Calculated properties

Compound & Space group & System & Functional & Remark & Result \\
\hline
Zn$_2$InGaP$_2$O$_2$ & #6 & superlattice with 2/2 periodicity & r²SCAN & - & spectral reflectance at 589 nm 25.36 %; real part of the complex refractive index at 589 nm 2.932; extinction coefficient at 589 nm 0.503; real part of the complex refractive index at 193 nm 2.057; extinction coefficient at 193 nm 2.034 \\
V6GeSi & Pm-3 & at 6 GPa & DFT-LDA & - & spectral reflectance at 589 nm 60.23 %; real part of the complex refractive index at 589 nm 3.729; extinction coefficient at 589 nm 3.891; real part of the complex refractive index at 193 nm 1.657; extinction coefficient at 193 nm 2.297 \\
KNaLiAg$_3$P$_2$ & #160 & - & DFT-LDA & doubtful & spectral reflectance at 589 nm 39.96 %; extinction coefficient at 589 nm 1.674 \\
mercury lead selenide (HgPbSe) & #129 & - & GGA-PBEsol & doubtful & spectral reflectance at 589 nm 58.37 %; real part of the complex refractive index at 589 nm 5.253; extinction coefficient at 589 nm 3.372; extinction coefficient at 193 nm 1.393 \\
hydrogen iodide & #225 & external pressure of 1.5 GPa & DFT-LDA & - & spectral reflectance at 589 nm 68.81 %; real part of the complex refractive index at 589 nm 4.715; extinction coefficient at 589 nm 5.273; real part of the complex refractive index at 193 nm 1.964; extinction coefficient at 193 nm 1.135 \\
InB$_4$P$_3$Sb$_2$ & #160 & - & r²SCAN & - & spectral reflectance at 589 nm 32.69 %; real part of the complex refractive index at 589 nm 3.664; extinction coefficient at 589 nm 0.150; real part of the complex refractive index at 193 nm 1.851; extinction coefficient at 193 nm 2.947 \\
V2Ru4ZnSi & P4/nmm & 2 + 2 superlattice & GGA-PBEsol & - & spectral reflectance at 589 nm 65.31 %; real part of the complex refractive index at 589 nm 5.814; extinction coefficient at 589 nm 4.539; real part of the complex refractive index at 193 nm 1.136; extinction coefficient at 193 nm 2.330 \\
potassium ruthenium sulfide (KRuS$_3$) & #166 & - & GGA-PBEsol & doubtful: the cells may differ in a second way, such as a distortion that only some of them made, so their differences needn't come from the stated change & spectral reflectance at 589 nm 35.30 %; extinction coefficient at 589 nm 1.800; real part of the complex refractive index at 193 nm 1.852; extinction coefficient at 193 nm 1.155 \\
nickel palladium silicide (NiPdSi) & #129 & - & GGA-PBEsol & - & spectral reflectance at 589 nm 52.62 %; real part of the complex refractive index at 589 nm 2.800; extinction coefficient at 589 nm 3.033; real part of the complex refractive index at 193 nm 1.673; extinction coefficient at 193 nm 1.926 \\
Ru2NiAl3 & P4/mmm & - & r²SCAN & - & spectral reflectance at 589 nm 43.60 %; real part of the complex refractive index at 589 nm 2.222; extinction coefficient at 589 nm 2.319; real part of the complex refractive index at 193 nm 2.255; extinction coefficient at 193 nm 1.548 \\
tungsten telluride & #64 & - & TPSS & - & spectral reflectance at 589 nm 53.93 %; real part of the complex refractive index at 589 nm 3.026; extinction coefficient at 589 nm 3.172; real part of the complex refractive index at 193 nm 1.858; extinction coefficient at 193 nm 2.014 \\
intermetallic W$_2$Pt$_6$Cu$_3$Ag & #107 & - & GGA-PBEsol & - & spectral reflectance at 589 nm 58.63 %; real part of the complex refractive index at 589 nm 3.117; extinction coefficient at 589 nm 3.632; real part of the complex refractive index at 193 nm 1.465; extinction coefficient at 193 nm 1.952 \\